Within HSE06 + spin-orbit coupling, electron carriers in ThSiS (I4/mmm) is found to have a (PF/τ)_max (300 K) of 63 ×10¹⁰ W/(m K² s) and a (PF/τ)_max (600 K) of 76 ×10¹⁰ W/(m K² s).

Within r²SCAN + spin-orbit coupling, electrons in Tl2PtCl6 (Fm-3m) is found to have a (PF/τ)_max (300 K) of 9.6 ×10¹⁰ W/(m K² s), a (PF/τ)_max (600 K) of 24 ×10¹⁰ W/(m K² s) and a (PF/τ)_max (900 K) of 34 ×10¹⁰ W/(m K² s).

Within HSE06 + spin-orbit coupling, holes in C10H8AgN3O2 (P2/c) is found to have a (PF/τ)_max (300 K) of 15 ×10¹⁰ W/(m K² s), a (PF/τ)_max (600 K) of 25 ×10¹⁰ W/(m K² s) and a (PF/τ)_max (900 K) of 32 ×10¹⁰ W/(m K² s).

Holes in Sr2MgMoO6 (I4/m) was studied in r²SCAN + spin-orbit coupling, where its (PF/τ)_max (300 K) equals 30 ×10¹⁰ W/(m K² s), its (PF/τ)_max (600 K) equals 54 ×10¹⁰ W/(m K² s) and its (PF/τ)_max (900 K) equals 64 ×10¹⁰ W/(m K² s).

Within HSE06 + spin-orbit coupling, hole transport in tetragonal LaOCl (P4/nmm) is found to have a (PF/τ)_max (300 K) of 24 ×10¹⁰ W/(m K² s), a (PF/τ)_max (600 K) of 46 ×10¹⁰ W/(m K² s) and a (PF/τ)_max (900 K) of 58 ×10¹⁰ W/(m K² s).

Within r²SCAN + spin-orbit coupling, hole transport in tetragonal AgInS₂ (remark: The undoped crystal's own electrons and holes change the coefficient by 10 μV/K or more up to 10¹⁸ per cm³ at 900 K, and the second set's often at heavier doping and lower temperature too. Those values hang on the gap, and on giving electrons and holes the same relaxation time. r2SCAN usually makes a gap too narrow. HSE06 gives these bands a gap of 1.48 eV) is found to have a max. power factor/τ (Seebeck magnitude ≥ 100 μV/K, T = 300 K) of 9.2 ×10¹⁰ W/(m K² s).

Hole transport in ZnIn₂SeS₃ (P1) was studied in r²SCAN + spin-orbit coupling, where its (PF/τ)_max (300 K) equals 11 ×10¹⁰ W/(m K² s), its (PF/τ)_max (600 K) equals 38 ×10¹⁰ W/(m K² s) and its (PF/τ)_max (900 K) equals 62 ×10¹⁰ W/(m K² s).

Within HSE06 + spin-orbit coupling, hole transport in YSc₃(BO₃)₄ (P-1) is found to have a (PF/τ)_max (300 K) of 21 ×10¹⁰ W/(m K² s), a (PF/τ)_max (600 K) of 30 ×10¹⁰ W/(m K² s) and a (PF/τ)_max (900 K) of 31 ×10¹⁰ W/(m K² s).

Within HSE06 + spin-orbit coupling, electrons in SbSe2 (C2/m) is found to have a max. power factor/τ (Seebeck magnitude ≥ 100 μV/K, T = 300 K) of 4.5 ×10¹⁰ W/(m K² s).

Within r²SCAN + spin-orbit coupling, hole transport in ilmenite NaSbO₃ (remark: The holes are so heavy that they may hop rather than move in bands, which the calculation assumes) is found to have a (PF/τ)_max (300 K) of 13 ×10¹⁰ W/(m K² s), a (PF/τ)_max (600 K) of 13 ×10¹⁰ W/(m K² s) and a (PF/τ)_max (900 K) of 13 ×10¹⁰ W/(m K² s).

Electron carriers in BaAg₂Hg₂O₄ (P4/nbm) was studied in HSE06 + spin-orbit coupling, where its (PF/τ)_max (300 K) equals 2.3 ×10¹⁰ W/(m K² s), its (PF/τ)_max (600 K) equals 6.9 ×10¹⁰ W/(m K² s) and its (PF/τ)_max (900 K) equals 13 ×10¹⁰ W/(m K² s).

Hole transport in AgTaS₃ (Cmcm) was studied in r²SCAN + spin-orbit coupling (remark: The undoped crystal's own electrons and holes change the coefficient by 10 μV/K or more up to 10¹⁹ per cm³ at 300 K, up to 10²⁰ at 600 K and up to 10²⁰ at 900 K, and the second set's often at heavier doping and lower temperature too. Those values hang on the gap, and on giving electrons and holes the same relaxation time. r2SCAN usually makes a gap too narrow. HSE06 gives these bands a gap of 0.41 eV), where its (PF/τ)_max (300 K) equals 4.0 ×10¹⁰ W/(m K² s), its (PF/τ)_max (600 K) equals 10 ×10¹⁰ W/(m K² s) and its (PF/τ)_max (900 K) equals 20 ×10¹⁰ W/(m K² s).

Within r²SCAN + spin-orbit coupling, electrons in Sr4PdTi3O12 (P-1) (remark: The undoped crystal's own electrons and holes change the coefficient by 10 μV/K or more up to 10¹⁸ per cm³ at 900 K, and the second set's often at heavier doping and lower temperature too. Those values hang on the gap, and on giving electrons and holes the same relaxation time. r2SCAN usually makes a gap too narrow) is found to have a (PF/τ)_max (300 K) of 7.1 ×10¹⁰ W/(m K² s), a (PF/τ)_max (600 K) of 19 ×10¹⁰ W/(m K² s) and a (PF/τ)_max (900 K) of 33 ×10¹⁰ W/(m K² s).

Within HSE06 + spin-orbit coupling, electron carriers in TeSe₂ (R-3m) is found to have a (PF/τ)_max (300 K) of 1.1 ×10¹⁰ W/(m K² s), a (PF/τ)_max (600 K) of 6.0 ×10¹⁰ W/(m K² s) and a (PF/τ)_max (900 K) of 15 ×10¹⁰ W/(m K² s).

Hole transport in Ba₃SrTa₂O₉ (P-3m1) was studied in HSE06 + spin-orbit coupling, where its (PF/τ)_max (300 K) equals 31 ×10¹⁰ W/(m K² s), its (PF/τ)_max (600 K) equals 44 ×10¹⁰ W/(m K² s) and its (PF/τ)_max (900 K) equals 48 ×10¹⁰ W/(m K² s).

Electron carriers in Sb₂Te₂Se (R3m) was studied in HSE06 + spin-orbit coupling, where its (PF/τ)_max (300 K) equals 20 ×10¹⁰ W/(m K² s), its (PF/τ)_max (600 K) equals 54 ×10¹⁰ W/(m K² s) and its (PF/τ)_max (900 K) equals 89 ×10¹⁰ W/(m K² s).